Q: What does LDA give for antifluorite Na2S ((001) plane strained biaxially by +1%)?
A: The energy relative to the unstrained cell is 0.947 meV/atom and the mean in-plane stress, positive in tension is 0.677 GPa.

Q: What does r2SCAN give for Rb3Nb3O6(BO3)2 (space group P31m, #157)?
A: The density is 4.56 g/cm³, the energy above competing phases is -17 meV/atom and the cohesive energy is 6.11 eV/atom.

Task: estimate the PBEsol result for BaSrCd4As4 (space group C2/m, #12).
Answer: calculated band gap 0.16 eV

Task: estimate the anisotropic Eliashberg theory in PBEsol result for ThSb2 (space group P4/nmm, #129).
Answer: superconducting temperature by anisotropic Eliashberg theory 0.0 K

Q: What does SevenNet-0 (machine-learned potential) give for Hf2Ti5N7 (space group C2/m, #12)?
A: The shear modulus (Hill average) is 118.5 GPa, the Young's modulus (Hill average) is 311.0 GPa and the Poisson's ratio (Hill average) is 0.312.

Q: What does PET-OMAD-S (machine-learned potential) give for B2NP (space group P3m1, #156)?
A: The lowest optical phonon at the zone centre (negative if imaginary) is 269.8 cm⁻¹.

Task: estimate the HSE06 result for CaZnO2 (space group P4/mmm).
Answer: formation energy -2.02 eV per atom

Q: What does HSE06 give for TaReO6 (space group R3)?
A: The calculated band gap is 2.73 eV.

Q: What does r2SCAN give for ScRu4Si3 (space group Im-3m)?
A: The density is 8.46 g/cm³, the cohesive energy is 6.15 eV/atom and the states at Fermi level is 0.19 per eV per atom.

Task: estimate the rev-vdW-DF2 result for PbIO2Cl (space group I4mm, #107).
Answer: magnetic moment 0.00 μB per atom

Q: What does r²SCAN+rVV10 give for CuAl4As3S2 (space group I-4m2, #119)?
A: The density is 3.67 g/cm³, the energy above competing phases is 32 meV/atom and the cohesive energy is 4.16 eV/atom.

Q: What does SevenNet-0 (machine-learned potential) give for LaYCo4P4 (space group C2/m, #12)?
A: The lowest optical phonon at the zone centre (negative if imaginary) is 76.55 cm⁻¹.